Calculated properties

When Li at the Mg position ($\mathrm{Li_{Mg}}$) in chalcopyrite MgSnP$_{2}$ is calculated with r²SCAN with HSE06 band edges, the number of unpaired electrons in the 0 charge state is 1 and the number of unpaired electrons in the -1 charge state is 0.00.

When Si on Sc's site next to Si on Sc's site in cubic Sc2O3 (space group Ia-3) is calculated with DFT (r2SCAN) (remark: the host may rearrange around Si_Sc–Si_Sc(+4)), the transition level ε(4+/3+) measured from the VBM is -0.19 eV.

We ran r²SCAN shifted to the HSE06 gap on Cs(NH$_{3}$)NH$_{2}$ (space group Pnma) and found that its absorption threshold for vertical transitions at α = 1 μm⁻¹ is 3.73 eV, its calculated blueshift of the absorption onset from the bandgap is 0.11 eV, its absorption threshold for vertical transitions at α = 10 μm⁻¹ is 5.53 eV, its 589 nm absorption coefficient due to k-conserving transitions is 0.00 per μm and its η$_{max}$ of an ideal 0.5 μm thick solar cell (direct transitions only) is 0.4 %.

We ran hybrid DFT (HSE06) on La2MnScSe5 (space group Cmc21) and found that its calculated bandgap energy is 0.00 eV.

When YbCrF6 (space group R-3) is calculated with hybrid DFT (HSE06), the maximum absolute site-projected moment within Cr spheres is 2.43 Bohr magnetons and the maximum absolute site-projected moment within Yb spheres is 0.99 Bohr magnetons.

When CsHf2S4 (space group P21/m) is calculated with DFT (r2SCAN), the average volume per atom is 27.9 Å³ per atom.

We ran a dielectric-dependent hybrid+SOC on the La$_{0.5}$Bi$_{0.5}$Al$_{0.5}$Lu$_{0.5}$O$_{3}$/LaGaO$_{3}$ interface, (001) orientation, at the in-plane lattice constant of SrTiO$_{3}$ and found that its valence-band edge of La$_{0.5}$Bi$_{0.5}$Al$_{0.5}$Lu$_{0.5}$O$_{3}$ above that of LaGaO$_{3}$ is 1.017 eV, its calculated band gap E$_{g}$ of La$_{0.5}$Bi$_{0.5}$Al$_{0.5}$Lu$_{0.5}$O$_{3}$ is 3.650 eV and its calculated band gap E$_{g}$ of LaGaO$_{3}$ is 5.777 eV.

When epsilon1-Cu3Ge (space group Pmmn) is calculated with DFT (r2SCAN), the maximum first-shell bond length around copper is 2.668 Å.

When C$_{10}$H$_{10}$N$_{2}$NiS$_{8}$ (space group P2$_{1}$/c) is calculated with r²SCAN+rVV10, the hull distance is 190 meV/atom, the atomisation energy per atom is 4.52 eV per atom and the ρ is 1.93 g/cm3.

When cadmium(II) chloride (space group R$\bar{3}$m) is calculated with BLYP (remark: it relaxed far from the starting structure), the ω$_{max}$(Γ) with LO-TO splitting is 211 cm-1.

When MnInAlS$_{4}$ (space group I$\bar{4}$) is calculated with DFT (r2SCAN), the Pugh's ductility index (B/G) is 1.91, the longitudinal sound velocity is 4.47 km/s, the sound velocity v$_{T}$ (shear mode) is 2.48 km/s, the average sound velocity is 2.76 km/s, the Debye temperature θ$_{D}$ is 289 K and the κ$_{L}$,min is 0.65 W m⁻¹ K⁻¹.

We ran DFT (r2SCAN) on antimony(III) selenide (space group Pnma) and found that its calculated Kane energy at the minimum direct band gap is 0.31 eV.